We ran r2SCAN on Sc4Mn2Zn3C3 [C2/c, no. 15] and found that its energy of formation is -0.41 eV per atom.